Computed values

r2SCAN predicts that monoclinic Gd2GeO5 [C2/c] has an electron mass in a direction 19° away from the perpendicular to the b–c plane of 0.53 m_e, an electron effective mass along [010] of 0.58 m_e and an electron m* at 19° relative to the c axis of 0.64 m_e.
r2SCAN+rVV10 gives tetragonal Br5CuK2 [I4mm] an electron mass m* in the basal (ab) plane of 0.60 m_e and an electron effective mass along the c axis of 20 m_e.
r2SCAN+rVV10 gives orthorhombic europium(II) iodide [Pbca] an electron effective mass along the c axis of 1.1 m_e, an electron effective mass along [010] of 1.2 m_e and an electron effective mass along the a axis of 3.1 m_e.
r2SCAN+rVV10 predicts that monoclinic copper(II) iodate [P2_1/m] has an electron effective mass along a direction 13° from the reciprocal axis c* of 1.7 m_e, an electron effective mass along [010] of 4.6 m_e and an effective electron mass at 13° to the a direction of 10 m_e.